Calculated properties

hexagonal Al3 Au2 Ni1 Zr3 (space group No. 189); DFT (r2SCAN); average interband contribution to Im(ε) in the 800–2500 nm range: 42
ThTaN3 (space group Pm-3m); hybrid DFT (HSE06); theoretical electronic band gap: 0.90 eV